- NiYSb (space group F-43m, No. 216): r2SCAN meta-GGA lattice vibrational entropy at 50 K 8.7 J/(mol K), lattice vibrational entropy at 100 K 34.2 J/(mol K), lattice vibrational entropy at 200 K 76.2 J/(mol K), lattice vibrational entropy at 298 K 103.8 J/(mol K), lattice vibrational entropy at 600 K 154.8 J/(mol K), lattice vibrational entropy at 1000 K 192.9 J/(mol K)
- Ti6Si2B (space group P-62m): r2SCAN meta-GGA lattice vibrational entropy at 50 K 4.5 J/(mol K), lattice vibrational entropy at 100 K 32.4 J/(mol K), lattice vibrational entropy at 200 K 115.2 J/(mol K), lattice vibrational entropy at 298 K 185.4 J/(mol K), lattice vibrational entropy at 600 K 328.5 J/(mol K), lattice vibrational entropy at 1000 K 440.1 J/(mol K)
- GaO (space group Immm, No. 71): r2SCAN meta-GGA lattice vibrational entropy at 50 K 2.6 J/(mol K), lattice vibrational entropy at 100 K 10.2 J/(mol K), lattice vibrational entropy at 200 K 27.2 J/(mol K), lattice vibrational entropy at 298 K 41.6 J/(mol K), lattice vibrational entropy at 600 K 72.4 J/(mol K), lattice vibrational entropy at 1000 K 96.8 J/(mol K)
- BiCa2F (space group P21/c, No. 14): r2SCAN+rVV10 lattice vibrational entropy at 50 K 20.8 J/(mol K), lattice vibrational entropy at 100 K 54.4 J/(mol K), lattice vibrational entropy at 200 K 106.4 J/(mol K), lattice vibrational entropy at 298 K 142.0 J/(mol K), lattice vibrational entropy at 600 K 209.2 J/(mol K), lattice vibrational entropy at 1000 K 259.6 J/(mol K)